Calculated properties

Mg<sub>2</sub>(BO<sub>3</sub>)(OH) (Pnma), (031) slab by r²SCAN+rVV10 → valence band maximum below the vacuum level 6.1 eV
Cs2K2OBr2 (I4/mmm) by r2SCAN meta-GGA → min. optical phonon freq. at Γ (imag. as negative) 33.35 cm⁻¹